Formula, Symmetry, Functional, "E_inv (r2SCAN, negative for inverted bands) [eV]"
PtS, P42/m, r2SCAN with spin-orbit coupling, 0.41
TlBiSe2, Fd-3m, r2SCAN with spin-orbit coupling, -0.51